diamond (C): theory against experiment

Static dielectric constant. Calculations give 5.53 with r2SCAN0, 5.765 with LDA, 5.828 with PBEsol+D3(BJ), 5.83 with PBE+D3, 5.779 with r2SCAN, 5.78 with r2SCAN+rVV10, 5.89 with revPBE, 5.772 with r2SCAN+D3(BJ)-ATM, 5.85 with PBE, 6.494 with N12, 5.85 with revPBE+D3, 5.868 with PBEsol, 5.54 with PBE0 and 5.58 with HSE06. Experiment gives 5.87 (diamond, 300 K, type I, at 1 kHz).

C12. Calculations give 146 GPa with HSEsol, 116 GPa with BEEF-vdW, 125 GPa with r2SCANh, 125.6 GPa with r2SCAN+rVV10, 125.6 GPa with PBE, 141.5 GPa with PBEsol, 266.5 GPa with SevenNet-0 (machine-learned potential), 149 GPa with LDA, 123 GPa with r2SCAN+D4, 121.4 GPa with r2SCAN, 141 GPa with HSE06+D3, 137 GPa with PBE0, 98.9 GPa with BLYP and 137 GPa with HSE06. Measurements give 125 GPa (diamond, single crystal, 298 K, adiabatic) and 124.8 GPa (diamond, single crystal, isotopically pure 12C, Brillouin scattering).

Entropy at 300 K. Calculations give 2.262 J/(K mol C) with LDA, 2.351 J/(K mol C) with PBEsol, 2.239 J/(K mol C) with r2SCAN, 2.474 J/(K mol C) with PET-OMAD-S (machine-learned potential) and 2.423 J/(K mol C) with PBE. Measurements give 2.377 J/(mol K) (standard entropy, diamond, 298 K).